rhombohedral Cs8Au3Cl4F [R-3m, rhombohedral] | r2SCAN+rVV10 | calculated VBM–CBM gap: 3.3 eV
Ca2Ge3O8 [C2/m] | r2SCAN | clamped-ion dielectric permittivity ε(∞): 3.41 | frequency of the lowest-lying optic mode at the zone centre: 131 1/cm | frequency of the highest optical mode at the Γ point (LO–TO splitting included): 744 1/cm
LaRu2PdGa4 [R-3m] | r2SCAN | CIE L*: 75 | colour parameter a*: 2 | CIELAB b*: 1 | C*_ab: 3
rhombohedral Na4Zr2Ge3O12 [R-3c, rhombohedral] | r2SCAN | energy above hull (E_hull): 14 meV/atom | cohesive energy E_c: 5.36 eV/atom | ρ: 3.91 g/cm3